Calculations on Ni2ZrGe2 (#139) with MACE-MPA-0 (machine-learned potential) yield a unit cell volume (Z = 2) of 147.8 Å³ and a volume per atom of 14.78 Å³. With PBEsol, we obtain for W2Ru3Ir3 (#187) a unit cell volume of 112.4 Å³, a number of atoms in the cell of 8 and a volume per atom of 14.05 Å³. With CHGNet 0.3.0+D3(BJ) (machine-learned potential), we obtain for alpha-BeCl2 (#72) a unit cell volume of 253.7 Å³, a number of atoms in the cell of 12 and a volume per atom of 21.14 Å³. With r²SCAN+rVV10, we obtain for FeGe2I6 (C2/m) a unit cell volume of 642.8 Å³ and a number of atoms in the cell of 18. With r2SCAN, we obtain for KMg2Zn2As3 (#166) a volume of the unit cell (hexagonal axes, 24 atoms) of 561.1 Å³. Calculations on B2 PdCu (Pm-3m) with PBE yield a volume of the conventional unit cell (2 atoms) of 27.42 Å³ and a volume per atom of 13.71 Å³. Calculations on Sr2LaBiO6 (#14) with r2SCAN yield a volume of the unit cell of 317.8 Å³ and a number of formula units Z of 2. Calculations on Na2BaSiO4 (#11) with r2SCAN yield a cell volume V (Z = 2) of 230.9 Å³. With PBEsol, we obtain for Y2ScInN4 (#65) a volume of the unit cell of 210.8 Å³ and a number of atoms in the cell of 16. Calculations on Cd2OS (#33) with HSE06 yield a cell volume of 325.1 Å³, a number of atoms in the cell of 16 and a volume per atom of 20.32 Å³. With r²SCAN+U+rVV10, we obtain for Mo7TeBr16Cl8 (#8) a unit cell volume (64 atoms) of 1850 Å³. Calculations on FeSi4P4 (#1) with r²SCAN+rVV10 yield a cell volume of 142.3 Å³ and a number of atoms in the cell of 9.